DFT results

- tetragonal Ru4CrV5 [#123]: MACE-MPA-0 (machine-learned potential) volume of the unit cell (10 atoms) 133.9 Å³